Computed values

hybrid DFT (HSE06) gives triclinic C₁₆H₃₀NiO₆ (P1̄, no. 2) a computed least direct gap of 4.06 eV.